Within r²SCAN+rVV10, CdMgS2 in #19 is found to have a unit cell volume of 391.0 Å³ and a number of formula units Z of 4.
Within r²SCAN+rVV10, KCu4S3 in P4/mmm is found to have a unit cell volume of 135.4 Å³ and a number of formula units Z of 1.
ZnCuMg6 in #139 was studied in DFT-r2SCAN, where its unit cell volume (16 atoms) equals 309.7 Å³.
Tl2GeI4 in P21212 was studied in DFT-r2SCAN, where its unit cell volume (14 atoms) equals 591.2 Å³.